Ti7ZrN8 in Cmmm, no. 65 was studied in AM05, where its DOS within ~0.4 eV of E_F equals 0.410 states/eV per atom.

Pt2Si3 in P63/mmc was studied in HSE06, where its DOS within ~0.4 eV of E_F equals 0.193 states/eV per atom.

A lead atom occupying a silicon lattice site in AlLa2Si in Pmc21, no. 26 (site fraction 1/8) was studied in GAM, where its DOS within ~0.4 eV of E_F equals 1.073 states/eV per atom.

Within PBEsol, SnHg5STeSe4 in Cm, no. 8 is found to have a DOS within ~0.4 eV of E_F of 0.281 states/eV per atom.

Hg2Pb4Se5Te in P-3m1, no. 164 was studied in WC, where its DOS within ~0.4 eV of E_F equals 0.233 states/eV per atom.

Within SG4, In8AuSc2 in P4/mmm, no. 123 is found to have a DOS within ~0.4 eV of E_F of 0.433 states/eV per atom.

Within r2SCAN+rVV10, Pt2MoSiGe2 in Pmc21, no. 26 is found to have a DOS within ~0.4 eV of E_F of 0.228 states/eV per atom.

Within r2SCAN+rVV10, Ni2AlRu6Nb3 in Immm, no. 71 (at the lattice parameters of Nb3Ru6Ti2Al) is found to have a DOS within ~0.4 eV of E_F of 1.114 states/eV per atom.

A palladium atom occupying a gold lattice site (site 2 of 3) in AlGa3Au4La2 in C222, no. 21 (site fraction 1/12) was studied in HSE06, where its DOS within ~0.4 eV of E_F equals 0.416 states/eV per atom.

Within MN15-L, a cobalt atom occupying a nickel lattice site (next to 1 Ti and 7 Zn) in Zn2Ni3Ti in P-3m1, no. 164 (16.7% Co substitution) is found to have a DOS within ~0.4 eV of E_F of 0.668 states/eV per atom.

Within HSEsol, Cu9PdRh2 in P4/mmm, no. 123 is found to have a DOS within ~0.4 eV of E_F of 0.437 states/eV per atom.

Within r2SCAN, Sc4GeTe3 in Cmmm (Immm order with 42% unlike pairs) is found to have a DOS within ~0.4 eV of E_F of 0.489 states/eV per atom and a ΔE relative to the Cmmm configuration of -0.001 meV/atom.

Li2Pt2La4In7Mg in P1, no. 1 (biaxially strained by -1.5% in the (001) plane) was studied in PBEsol, where its DOS within ~0.4 eV of E_F equals 0.614 states/eV per atom, its E_strain equals 3.519 meV/atom and its ⟨σ_∥⟩ (tension positive) equals -1.672 GPa.

Mg3Cu3S4Te2 in P3m1 was studied in SCAN, where its DOS within ~0.4 eV of E_F equals 0.573 states/eV per atom.

Within r2SCAN, IrRuTi4Si4 in C2/m, no. 12 is found to have a DOS within ~0.4 eV of E_F of 0.687 states/eV per atom, a highest Gamma-point phonon wavenumber of the calculated cell of 510.8 cm-1 and an enthalpy of mixing ΔH_mix from the Immm end members Ti2IrSi2 and Ti2RuSi2 of -0.303 meV/atom.

Within PBEsol, BiAu4In2Sb in Amm2, no. 38 (under uniaxial strain of -0.8% in the [010] direction) is found to have a DOS within ~0.4 eV of E_F of 0.376 states/eV per atom and an axial stress under uniaxial loading (tensile positive) of -0.306 GPa.

Within optB86b-vdW, Zr2Ge in I4/mcm is found to have a DOS within ~0.4 eV of E_F of 0.567 states/eV per atom.

A magnesium atom occupying an aluminum lattice site (site 3 of 3) in Al3Ga5N6P2 in Cm, no. 8 (site fraction 1/6) was studied in r2SCAN+SOC, where its DOS within ~0.4 eV of E_F equals 0.055 states/eV per atom.

4Hc-tantalum diselenide (biaxially strained by -0.5% in the (0001) plane) was studied in r2SCAN, where its DOS within ~0.4 eV of E_F equals 0.629 states/eV per atom.

hcp copper was studied in PBEsol, where its DOS within ~0.4 eV of E_F equals 0.347 states/eV per atom.

A neutral Y vacancy (14-fold site) in Y6NiIn2 in P-62m (27-atom cell) was studied in PBEsol, where its DOS within ~0.4 eV of E_F equals 1.213 states/eV per atom.

Within MS-PBEl, TiPd2SiGe in I4mm is found to have a DOS within ~0.4 eV of E_F of 0.655 states/eV per atom.

Pd4Zr6TiHf in I4mm, no. 107 was studied in TM, where its DOS within ~0.4 eV of E_F equals 0.745 states/eV per atom and its enthalpy of mixing ΔH_mix from the P4mm end members HfZr3Pd2 and TiZr3Pd2 equals 3.659 meV/atom.

Within MS-PBEl, Ir2Cr2C in C2/m, no. 12 is found to have a DOS within ~0.4 eV of E_F of 0.748 states/eV per atom.

Within LDA, In4Rh2YLa in C2/m, no. 12 (P = 1.5 GPa) is found to have a DOS within ~0.4 eV of E_F of 0.509 states/eV per atom.

WTaO4 in Cm, no. 8 was studied in HSE12s (remark: doubtful: the average over energy may be far from the value at the Fermi level itself, and can even change the other way), where its DOS within ~0.4 eV of E_F equals 0.255 states/eV per atom.

FeRh2In in Pm-3m was studied in r2SCAN, where its DOS within ~0.4 eV of E_F equals 0.587 states/eV per atom, its spin polarisation in the vicinity of the Fermi level equals -47.06 %, its highest spin magnetic moment among all atomic sites equals 3.441 μ_B and its ΔE relative to the Fm-3m configuration equals -6.279 meV/atom.

Within PBEsol, Mo9Ti2Ta in Immm, no. 71 is found to have a DOS within ~0.4 eV of E_F of 0.679 states/eV per atom, a Hill shear modulus of 89.46 GPa, a Hill-averaged Young's modulus of 239.3 GPa, a highest Gamma-point phonon wavenumber of the calculated cell of 296.1 cm-1, an enthalpy of mixing ΔH_mix from the Fm-3m end members TaMo3 and TiMo3 of -2.758 meV/atom and a Poisson's ratio ν_H in the Hill approximation of 0.338.

Zn substituting for In in Au3Ag7In2 in P2/m (1 in 4) was studied in PBEsol, where its DOS within ~0.4 eV of E_F equals 0.307 states/eV per atom.

SnCu2ZrHfSiP2 in Pmm2, no. 25 (superlattice period 1 + 1) was studied in optB88-vdW, where its DOS within ~0.4 eV of E_F equals 0.186 states/eV per atom.

In4Pd4Co4Zr3Hf in P-43m, no. 215 (at the lattice parameters of HfZr3Co4Ni4In4) was studied in PBEsol, where its DOS within ~0.4 eV of E_F equals 0.721 states/eV per atom, its spin polarisation in the vicinity of the Fermi level equals -9.35 % and its highest spin magnetic moment among all atomic sites equals 0.594 μ_B.

Within HSE06, a zinc atom occupying an indium lattice site in In2La6NO in Fm-3m, no. 225 (site fraction 1/8) is found to have a DOS within ~0.4 eV of E_F of 0.430 states/eV per atom.